| formula | space group | functional | result |
|---|---|---|---|
| HfPdPtAu | I-4m2 | PBEsol with spin–orbit coupling | electron-phonon coupling strength 0.16; partial λ of the lowest three phonon branches relative to λ_tot 31 %; Tc 0.00 K; anisotropic superconducting transition temperature 0.00 K; electronic specific heat coefficient γ including electron-phonon enhancement 3.2 mJ/(K² mol of formula units); DOS at EF summed over both spin channels 0.29 per eV per atom |
| NdCoSi2 | Cmcm | DFT (r2SCAN) | electron-phonon coupling strength 0.59; partial λ of the lowest three phonon branches relative to λ_tot 40 %; Tc (superconducting, no 4f moments) 2.4 K; superconducting transition temperature from an anisotropic calculation without 4f moments 2.5 K; McMillan Tc neglecting 4f magnetic moments 2.8 K; Tc (Allen-Dynes, no 4f moments) 2.8 K |
| Pd5InS | P4/mmm | DFT (r2SCAN) | electron-phonon coupling strength 0.35; partial λ of the lowest three phonon branches relative to λ_tot 25 %; Tc 0.00 K; anisotropic superconducting transition temperature 0.14 K; electronic specific heat coefficient γ including electron-phonon enhancement 11 mJ/(K² mol of formula units); DOS at EF summed over both spin channels 0.47 per eV per atom |
| ScRh2Al | Fm-3m | DFT (r2SCAN) | electron-phonon coupling strength 0.05; partial λ of the lowest three phonon branches relative to λ_tot 36 %; Tc 0.00 K; anisotropic superconducting transition temperature 0.00 K; electronic specific heat coefficient γ including electron-phonon enhancement 1.1 mJ/(K² mol of formula units); DOS at EF summed over both spin channels 0.11 per eV per atom |